According to r2SCAN meta-GGA, WIr2 (C2/m, #12) has a ⟨d_NN⟩ (Ir site, 12-fold coordination) of 2.747 Å.